First-principles data

## Y6Ge2Se3S [C2/m]
r2SCAN results
average Bader volume of Y: 16.0 Å³
average Bader volume of Ge: 33.8 Å³
average Bader volume of Se: 32.6 Å³
average Bader volume of S: 28.9 Å³